[LDA against the same mixture] Co₂IO₆ (P312), compare: mixture: LDA energy relative to the mixture of competing phases = 148 meV per atom